Computed values

Task: estimate the r2SCAN result for YZr$_{2}$ intermetallic in Cmcm.
Answer: energy above the hull (EAH) 93 meV atom⁻¹, atomization energy per atom 5.07 eV atom⁻¹, Fermi-level density of states 1.09 per eV per atom, unrenormalised electronic heat capacity coefficient 7.71 mJ/(mol K²) and density ρ 5.75 g/cm³

Q: What does r2SCAN give for RuAcSbO in P4/nmm?
A: The energy above the hull (EAH) is 2 meV atom⁻¹, the atomization energy per atom is 5.68 eV atom⁻¹, the Fermi-level density of states is 0.24 per eV per atom, the unrenormalised electronic heat capacity coefficient is 2.24 mJ/(mol K²), the density ρ is 8.98 g/cm³ and the ΔE$_{f}$ with SOC is -1.875 eV atom⁻¹.